Au2 Hf1 in P6/mmm, hexagonal, on the lattice of HfCu2; N12; lowest optical phonon at the zone centre (negative if imaginary): 52.98 cm⁻¹
Hf1 Mg2 O6 Sn1 in R3, rhombohedral; r2SCAN; highest polar longitudinal frequency: 741 cm-1
Ba2MgS3 in Pnma; r²SCAN+rVV10; electron density of states mass: 0.50 m_e; effective density of conduction states at 300 K: 9e+18 per cm³; distance to the next conduction band: 0.21 eV; hole mass: 1.4 m_e; hole density of states mass: 1.7 m_e; effective density of valence states at 300 K: 5.4e+19 per cm³
Al4 Pd1 Sc5 in P4/mmm, tetragonal, on the lattice of Sc5PdGa4; PBEsol; shear modulus (Hill average): 44.01 GPa; Young's modulus (Hill average): 114.8 GPa; elastic constant C11: 119.0 GPa; elastic constant C12: 92.57 GPa; elastic constant C13: 84.02 GPa; elastic constant C33: 119.6 GPa
CaVAs2O8 in C2/m, (100) surface, 4.0 Å film; EV93; magnetic moment: 0.08 μB/atom
Au4Sn2BiSb in I4/mmm; r2SCAN; states at the Fermi level per eV per atom of its element (Sb 5p): 0.65
a-Al₂MgO₄, point defect Zr(Al), mean over sites; HSE06 (remark: this method failed its lab check; a learned potential made the glass); transition level above valence band (+1/0): 5.15 eV; transition level below conduction band (+1/0): 0.02 eV; transition level above valence band (0/-1): 4.45 eV; transition level below conduction band (0/-1): 0.73 eV; transition level above valence band (+1/-1): 4.80 eV; transition level below conduction band (+1/-1): 0.37 eV
O6 Ru1 Sb2 in P4₂/mnm, tetragonal; r2SCAN; field gradient Vzz (Ru): -5.12 ×10²¹ V/m²; field gradient's asymmetry (Ru): 0.17; quadrupole coupling size (Ru): 56.9 MHz; highest NQR line (Ru): 17.0 MHz; field gradient Vzz (Sb): -3.99 ×10²¹ V/m²; field gradient's asymmetry (Sb): 0.89
As4 Ga4 Hg1 Se1 in R3m, rhombohedral, point defect La(Hg), in the growth that favours it most; r²SCAN+rVV10 with HSE06 band edges; formation energy with Fermi level at valence band top (charge +1): 1.47 eV; formation energy with Fermi level at valence band top (charge 0): 2.45 eV; formation energy with Fermi level at valence band top (charge -1): 3.92 eV
In4P3Sb in Amm2, +0.75% biaxial strain in the (100) plane; PET-MAD-S 1.6 (machine-learned potential); energy relative to the unstrained cell: 1.061 meV/atom; mean in-plane stress, positive in tension: 0.796 GPa
Ag2CdGeS4 in I-42m, (101) surface, ending in half a plane of Cd over S, from the bulk band edges; HSE06; surface ionization energy: 6.13 eV
Cu1 P3 Si2 in Cc, monoclinic, point defect V(Si), site 4a at 0.01 0.25 0.5, in the growth that favours it most; r²SCAN with HSE06 band edges; formation energy with Fermi level at valence band top (charge 0): 2.29 eV; formation energy with Fermi level at valence band top (charge -1): 3.32 eV; formation energy with Fermi level at valence band top (charge -3): 5.14 eV
R3̄m CaGa₂As₂(101̄4) on a C2/c Y₂SiO₅(111̄) substrate; r²SCAN+rVV10 with HSE06 band edges; valence offset (film less substrate): 5.27 eV; conduction offset (film less substrate): -0.88 eV
Ag4 In1 Zn8 in Pmm2, orthorhombic; r2SCAN; plasma frequency: 6.69 eV; rms Fermi velocity: 10.8 ×10⁵ m/s; resistivity times mean free path: 12.5 ×10⁻¹⁶ Ω m²; lowest plasma frequency: 5.52 eV; highest plasma frequency: 7.44 eV; resistivity times mean free path along best axis: 10.4 ×10⁻¹⁶ Ω m²
rock-salt iron(I) hydride, (1 1 1) slab; r2SCAN; surface energy: 1.42 J/m2
Cd1 Hg6 S7 in R3m, rhombohedral; PET-MAD-S 1.6 (machine-learned potential); volume: 26.0 Å³/atom
Be2 O10 P3 Rb1 in C2/c, monoclinic, point defect Beᵢ, in the growth that favours it most; r²SCAN with HSE06 band edges; formation energy with Fermi level at valence band top (charge +2): -3.71 eV; formation energy with Fermi level at valence band top (charge 0): 3.78 eV; formation energy with Fermi level at valence band top (charge -1): 10.17 eV; formation energy with Fermi level at valence band top (charge -3): 21.68 eV; formation energy with Fermi level at valence band top (charge -4): 29.45 eV
Ba3 C4 Co1 in C2/m, monoclinic; r2SCAN; mean field temperature: 301 K; Curie Weiss temperature: 120 K; magnon bandwidth: 289 meV
B1 Be1 P1 S1 in Pmm2, orthorhombic; HSE06; calculated band gap: 1.22 eV
Sb₂(SO₄)₃ (antimony trisulfate) in P2₁/c, monoclinic, point defect Zr(Sb), site 4e at 0.12 0.2 0.44, in the growth that favours it most; r²SCAN with HSE06 band edges; formation energy with Fermi level at valence band top (charge +1): -1.50 eV; formation energy with Fermi level at valence band top (charge 0): 2.66 eV; formation energy with Fermi level at valence band top (charge -1): 7.32 eV
Bi1 Co1 Ti1 in F4̄3m, cubic; the RPA on the bulk modulus (on r²SCAN's orbitals); bulk modulus by the RPA: 128 GPa
Ag3 S1 Se3 V1 in R3m, rhombohedral; r²SCAN+rVV10; isochoric specific heat at 298 K: 0.290 J/(g K)
15R-zinc(II) sulfide, +2.4% uniaxial strain along [11-20]; r2SCAN; energy relative to the unstrained cell: 3.266 meV/atom; uniaxial stress, positive in tension: 2.213 GPa
a-MoTiN (atomic ratio Mo:Ti:N = 58:9:33); r2SCAN (remark: a learned potential made the glass; some cells are partly ordered); harmonic heat capacity (100 K): 0.158 J/(g K); harmonic heat capacity (150 K): 0.224 J/(g K); harmonic heat capacity (200 K): 0.268 J/(g K); harmonic heat capacity (250 K): 0.298 J/(g K); harmonic heat capacity (300 K): 0.319 J/(g K); harmonic heat capacity (400 K): 0.344 J/(g K)
Al4 Ga1 P5 in Imm2, orthorhombic; r2SCAN; rms displacement along one axis at 0 K (Ga): 0.042 Å; rms displacement along one axis at 0 K (Al): 0.051 Å; rms displacement along one axis at 0 K (P): 0.048 Å
As6 Hf1 Sc5 in C2/m, monoclinic; r2SCAN; resistivity times mean free path along worst axis: 29.9 ×10⁻¹⁶ Ω m²
InS (indium(II) sulfide) in Pnnm, orthorhombic, free holes; r²SCAN + SOC; Seebeck coefficient at 600 K (doping 1e+18 per cm³): 595 μV/K; Seebeck coefficient at 600 K (doping 1e+19 per cm³): 398 μV/K; Seebeck coefficient at 600 K (doping 1e+20 per cm³): 210 μV/K; Seebeck coefficient at 600 K (doping 1e+21 per cm³): 81 μV/K
Cl8 Na1 Sc3 in R3̄m, rhombohedral; r²SCAN+rVV10; plasma frequency: 1.68 eV; rms Fermi velocity: 3.22 ×10⁵ m/s; resistivity times mean free path: 57.1 ×10⁻¹⁶ Ω m²; lowest plasma frequency: 0.06 eV; highest plasma frequency: 2.05 eV; resistivity times mean free path along best axis: 38.1 ×10⁻¹⁶ Ω m²
Bi3 K3 Se8 U1 in R3̄m, rhombohedral; r²SCAN+rVV10 shifted to the HSE06 gap; refractive index at long wavelengths: 2.59; electronic permittivity: 6.69; refractive index at 589 nm: 2.79; birefringence at long wavelengths: 0.274; birefringence at 589 nm: 0.364; onset of direct absorption at 1 per μm: 2.83 eV
Sc1 Sr1 Zn4 in P6/mmm, hexagonal; r2SCAN; volume: 20.8 Å³/atom
Ge2 Hf1 Ir1 Ni2 in P4mm, tetragonal; optPBE-vdW; density of states within about 0.4 eV of the Fermi level: 0.755 states/eV per atom
Al1 F1 O4 Sr3 in I4/mcm, tetragonal; r2SCAN; hole mass (in the ab plane): 2.6 m_e; hole mass (along c): 1.6 m_e